Ca2Rh4GeSb3 [P-4m2] by DFT (r2SCAN) -> cell volume V 203.2 Å³, number of formula units Z 1